Calculated properties

- Be9C3N2 [P2/m]: r2SCAN meta-GGA magnetic moment 0.00 μB/formula unit
- LiV(PO4)(OH) [P-1]: r2SCAN meta-GGA magnetic moment 2.00 μB/formula unit
- intermetallic SrAu2 [Imma]: r2SCAN meta-GGA magnetic moment 0.00 μB/formula unit
- double perovskite Ba2LiOsO6: TPSS magnetic moment 0.92 μB/formula unit
- manganese nickel antimonide (MnNiSb2) [P-3m1]: SCAN (remark: not the ground state) magnetic moment 4.15 μB/formula unit
- barium zinc gallium nitride (Ba2ZnGa2N4) [P21/c]: r2SCAN meta-GGA magnetic moment 0.00 μB/formula unit
- ScMoI2Cl4 [Pmma]: r2SCAN+U magnetic moment 0.00 μB/formula unit
- MgSc3CrZr3N8 [Pmmm]: r2SCAN meta-GGA magnetic moment 0.00 μB/formula unit